Computed values

The (11-20) facet of HfNbCSn [P-3m1] (thickness t = 6.5 Å) was studied in SG4, where its calculated band gap equals 0.00 eV.

FeNi3Te4 [P-43m] was studied in HSE06, where its calculated band gap equals 0.00 eV.

Rh2SbTe2 [P63/mmc] was studied in HSE06, where its calculated band gap equals 0.00 eV.

AsHS2 [Pna2_1] was studied in HSE06, where its calculated band gap equals 3.41 eV.